Calculated properties

Task: estimate the HISS result for LiSrCuCl5F in P1, #1.
Answer: conventional cell volume (9 atoms) 192.5 Å³

Task: estimate the GGA-PBEsol result for Ni2AuGa in P4/mmm, #123.
Answer: conventional cell volume 51.07 Å³ and number of atoms in the cell 4

Task: estimate the GGA-PBEsol result for Ba3SrAsSe2I in Pm.
Answer: conventional cell volume (8 atoms) 286.6 Å³

Task: estimate the r²SCAN result for Tl2Mn2O7 in Fd-3m, #227.
Answer: conventional cell volume (88 atoms) 971.5 Å³